Simulation summary

TcGaSi (technetium gallium silicide) (I4/mmm, tetragonal) was studied in DFT (r2SCAN), where its magnetic moment per formula unit equals 0.00 μB.
Within DFT (r2SCAN), WMn2B (tungsten manganese boride) (Cmcm, orthorhombic) is found to have a magnetic moment per formula unit of 0.00 μB.
In2Hf3O9 (indium hafnium oxide) (C2, monoclinic) was studied in DFT (r2SCAN), where its magnetic moment per formula unit equals 0.00 μB.
Mg4CdTl3 intermetallic (P4/mmm, tetragonal) was studied in DFT (r2SCAN), where its magnetic moment per formula unit equals 0.00 μB.
Within DFT (r2SCAN), YNi4Si (yttrium nickel silicide) (Cmmm, orthorhombic) is found to have a magnetic moment per formula unit of 0.00 μB.
Within r2SCAN+rVV10, Hf2SiSe2 (R-3m, rhombohedral) is found to have a magnetic moment per formula unit of 0.00 μB.
CeLaO2Cl2 (P4mm, tetragonal) was studied in r2SCAN+U, where its magnetic moment per formula unit equals 1.00 μB.
ReW3Se4Te4 (P3m1) was studied in DFT (r2SCAN) (remark: another spin order may be lower), where its magnetic moment per formula unit equals 1.01 μB.